First-principles data

Crystal  Space group  System  Method  Remark  Result
Nb2VMn3  P6_3/mmc  120° magnetic order  PBEsol  doubtful  density of states within about 0.4 eV of the Fermi energy 1.462 states/eV per atom; max. atomic spin moment ms 0.000 μB
MoSSe  Pnma  -  r2SCAN  -  density of states within about 0.4 eV of the Fermi energy 0.397 states/eV per atom
Mg3Y2Cu  R-3m  neutral Cu-site vacancy, 24-atom simulation cell  r2SCAN+D3(BJ)+SOC  -  density of states within about 0.4 eV of the Fermi energy 0.827 states/eV per atom
Y4AsPSe2  P2/m  Te replacing P, 1 in every 4 substituted  r2SCAN  -  density of states within about 0.4 eV of the Fermi energy 0.329 states/eV per atom
TaAl  P6_3/mmc  neutral native Ta interstitial, 36-atom simulation cell  HSE06  -  density of states within about 0.4 eV of the Fermi energy 0.326 states/eV per atom
In4Pd4BiSb3  P-43m  -  r2SCAN  -  density of states within about 0.4 eV of the Fermi energy 0.392 states/eV per atom
W2Mo2NbCrC6  Cm  -1.2% biaxial strain in the (001) plane  r2SCAN  -  density of states within about 0.4 eV of the Fermi energy 0.332 states/eV per atom; E_strain 7.081 meV/atom; average of the two in-plane principal stresses (tension taken as positive) -9.401 GPa
Ti3V3C5N  P4/mmm  P replacing C (site 3 of 3), 1 in every 20 substituted  r2SCAN+D3(BJ)-ATM  doubtful: the cells may be in different spin or electronic states, so their differences needn't come from the stated change  density of states within about 0.4 eV of the Fermi energy 0.426 states/eV per atom; degree of spin polarisation around EF 14.47 %; total spin moment ms of the cell 2.892 μB; max. atomic spin moment ms 1.241 μB
Ba7Au2In2  C2/m  neutral Ba-site vacancy (site 1 of 3), 33-atom simulation cell  HSE06  doubtful: the average over energy may be far from the value at the Fermi level itself, and can even change the other way  density of states within about 0.4 eV of the Fermi energy 0.848 states/eV per atom
Hf3TiRh4Si4  Cc  -  r2SCAN  -  density of states within about 0.4 eV of the Fermi energy 0.606 states/eV per atom; relative energy vs. Pm ordering 1.410 meV/atom
CoIn2  Fddd  ε = +1.5% along [001], all other strain components zero  HSE06  -  density of states within about 0.4 eV of the Fermi energy 0.442 states/eV per atom; E_strain 2.192 meV/atom; uniaxial normal stress (compression negative) 2.546 GPa
Rh5Co8Ni3  P3m1  -  PBEsol  -  density of states within about 0.4 eV of the Fermi energy 1.177 states/eV per atom; degree of spin polarisation around EF -28.21 %; max. atomic spin moment ms 1.855 μB
4H(b)-TaSe2  -  In replacing Ta (site 1 of 2), 1 in every 16 substituted  LDA  doubtful: the cells may differ in a second way, such as a distortion that only some of them made, so their differences needn't come from the stated change  density of states within about 0.4 eV of the Fermi energy 0.532 states/eV per atom
Ti3Nb2CN4  C2/m  -  LDA  -  density of states within about 0.4 eV of the Fermi energy 0.410 states/eV per atom
C2H4Sb4  P2_1/c  +1% isotropic strain within the (010) plane  rVV10  -  density of states within about 0.4 eV of the Fermi energy 0.178 states/eV per atom; E_strain 0.608 meV/atom; average of the two in-plane principal stresses (tension taken as positive) 0.499 GPa
4Hb-TaS2  -  ε = +3% along [1-100], all other strain components zero  rev-vdW-DF2  -  density of states within about 0.4 eV of the Fermi energy 0.546 states/eV per atom; E_strain 9.439 meV/atom; uniaxial normal stress (compression negative) 5.219 GPa
Ta3Pb  I-42m  -  PBEsol  -  density of states within about 0.4 eV of the Fermi energy 0.594 states/eV per atom
HfZrTaNbSn2  C2  -  PBEsol  -  density of states within about 0.4 eV of the Fermi energy 0.569 states/eV per atom; Hill-averaged shear modulus GH 41.53 GPa; Young's modulus E in the Hill approximation 113.3 GPa; ΔH_mix relative to HfZrNb2Sn2 (I4mm) and HfZrTa2Sn2 (I4mm) 0.063 meV/atom; Hill-averaged Poisson ratio 0.364; speed of sound (longitudinal, polycrystalline) 4.299 km/s
FrRbSe3S  Cm  -  HSE06  -  density of states within about 0.4 eV of the Fermi energy 0.279 states/eV per atom
ZrMo2N3  P63/mcm  Ru substituting for Mo, 1 in 12  r2SCAN+D3(BJ)  -  density of states within about 0.4 eV of the Fermi energy 0.456 states/eV per atom
BaSrLa2Pt8  Immm  -  r2SCAN+SOC  -  density of states within about 0.4 eV of the Fermi energy 0.592 states/eV per atom
Ru2RhAl3  P4/mmm  -  r2SCAN+SOC  -  density of states within about 0.4 eV of the Fermi energy 0.551 states/eV per atom
Sc4RuCu2Ga  R-3m  -  HISS  -  density of states within about 0.4 eV of the Fermi energy 0.443 states/eV per atom
V3Ag2SbS6  P31m  Cl replacing S (3-fold site), 1 in every 18 substituted  PBEsol  -  density of states within about 0.4 eV of the Fermi energy 0.482 states/eV per atom